At the r2SCAN+rVV10 level, CaK$_2$S$_4$Th (space group P2/m) shows a volume of the unit cell (8 atoms) of 216.9 Å³. At the r2SCAN+rVV10 level, ZrBr$_2$ (zirconium(II) bromide) (space group Pmn2$_1$) shows a cell volume V of 310.9 Å³, a number of formula units Z of 4 and a volume per atom of 25.91 Å³. At the r2SCAN+rVV10 level, SbPO2F6 (space group P-1) shows a cell volume V of 271.3 Å³ and a number of atoms in the cell of 20. At the r2SCAN+D4 level, SOF$_2$ (thionyl difluoride) (space group Pnma) shows a cell volume V of 251.2 Å³ and a number of formula units Z of 4.